- Ti6ZnAl (space group Pm-3, No. 200): PET-OMAD-S (machine-learned potential) arithmetic mean of the Voigt and Reuss shear moduli 53.89 GPa, VRH Young's modulus 138.9 GPa, second-order elastic constant C11 197.5 GPa, second-order elastic constant C12 65.52 GPa, second-order elastic constant C44 47.05 GPa, Poisson's ratio νH in the Hill approximation 0.289
- HfO2 (space group Pca21), La on Hf's site next to Ta on Hf's site: HSE (remark: the host may rearrange around La_Hf–Ta_Hf(+2); the host may rearrange around La_Hf(+2)) pair binding energy (energy cost of separating the pair) for Fermi level at the host's own trapped hole's level -0.05 eV
- La3BiTe3 (space group R-3, No. 148): r2SCAN+rVV10 hole effective mass in the ab plane 0.65 m_0, mh* along c 3.1 m_0
- B12AsP (space group R3m, No. 160): GLLB-SC hole eff. mass (directional harmonic avg.) 0.624 m_0
- MgTa2B6 (space group P6/mmm, No. 191): HSE electronic density of states near the Fermi level (within about 0.2 eV) 0.115 states/eV per atom
- Al(OH)3 (space group P212121), holes: HSE06 with spin–orbit coupling (remark: The holes are so heavy that they may hop rather than move in bands, which the calculation assumes) Seebeck coefficient α for a doping density of 1e+18/cm³ at room temperature 798 uV/K, Seebeck coefficient α for a doping density of 1e+19/cm³ at room temperature 600 uV/K, Seebeck coefficient α for a doping density of 1e+20/cm³ at room temperature 403 uV/K, Seebeck coefficient α for a doping density of 1e+21/cm³ at room temperature 215 uV/K
- CaLaNi2Pt6B2 (space group Cmmm, No. 65): r²SCAN elastic stiffness C44 62.8 GPa, elastic stiffness C55 59.1 GPa, elastic stiffness C66 84.4 GPa
- LaAu2Sn (space group Fm-3m, No. 225), 119Sn Mössbauer resonance: r²SCAN Sn isomer shift relative to CaSnO3 or SnO2 2.24 mm/s, quadrupole splitting (QS) at the Sn site 0.00 mm/s
- In2MoO4(TeO3)2 (space group P21/c), interstitial H: r2SCAN+rVV10 with HSE06 band edges trap level Et − Ev (1+/0) 2.66 eV, trap depth Ec − Et (1+/0) 1.26 eV, trap level Et − Ev (0/1−) 3.79 eV, trap depth Ec − Et (0/1−) 0.13 eV
- Ca2MnGaSe5 (space group Cmc2_1, No. 36): r²SCAN EF-referenced center of mass of the occupied Se 4p partial DOS -2.65 eV
- MnRh4Al5 (space group P4/mmm, No. 123): r²SCAN real part of the dielectric constant at a wavelength of 633 nm -1.1, imaginary relative permittivity (2nk) at 633 nm 15
- C3H5N3O8 (space group Cmc2_1, No. 36): HISS theoretical E_gap 6.53 eV
- SrZnMnF6 (space group P312, No. 149): r2SCAN+U mean Bader basin volume V_Bader of Sr 17.8 Å3, mean Bader basin volume V_Bader of Zn 8.5 Å3, mean Bader basin volume V_Bader of Mn 10.0 Å3, mean Bader basin volume V_Bader of F 16.0 Å3
- CaThP2 (space group R-3m, No. 166): r2SCAN+rVV10 E_above_hull 0.0 meV/atom, cohesive energy 5.54 eV atom⁻¹, mass density 5.45 g/cm3, ΔHf (incl. SOC) -1.627 eV atom⁻¹
- β-Ga2O3 (space group C2/m, No. 12), S-S pair (S_O–S_O): HSE metastable trap level Et − Ev (3+/2+) 0.41 eV, metastable trap depth Ec − Et (3+/2+) 3.77 eV, metastable trap level Et − Ev (2+/1+) 2.43 eV, metastable trap depth Ec − Et (2+/1+) 1.75 eV, metastable trap level Et − Ev (1+/0) 1.79 eV, metastable trap depth Ec − Et (1+/0) 2.39 eV
- Zn2SnSe4 (space group I-4), at 3 GPa: GGA-PBEsol (remark: without LO-TO splitting) highest Γ-point phonon frequency 251 cm⁻¹